Calculated properties

compound  space group  system  functional  ratio of the lowest phonon gap's upper edge to its lower (1 if there is no gap) by r2SCAN+U  zero-point energy by r2SCAN+U [meV per atom]  vibrational entropy at 298 K by r2SCAN+U [J/(mol K)]  harmonic heat capacity at 298 K by r2SCAN+U [J/(mol K)]  mean frequency of F's phonons by r2SCAN+U [cm⁻¹]  mean force constant of F by r2SCAN+U [N/m]
AgUF6  P4_2/m, tetragonal  element: F  harmonic phonons (r²SCAN+U, with PBEsol+U's Born charges)  1.06  42.0  248.0  176.0  264.9  102